Computed values

Within Meep, on r²SCAN, In17Tl2 (space group R-3m) is found to have a wire-grid polarizer extinction ratio at 248 nm of 12.2 dB and a wire grid polarizer transmission (248 nm) of 45 %. InPd2Mg (space group Fm-3m) was studied in Meep, on r²SCAN, where its wire-grid polarizer extinction ratio at 248 nm equals 19.2 dB and its wire grid polarizer transmission (248 nm) equals 42 %.